Task: estimate the PBEsol result for YAu$_2$Ge$_2$ [I4/mmm].
Answer: volume of the unit cell (10 atoms) 193.6 Å³

Task: estimate the r2SCAN+U result for CaMn$_2$SnO$_6$ [P4$_2$/n].
Answer: volume of the unit cell 444.0 Å³, number of formula units Z 4 and volume per atom 11.10 Å³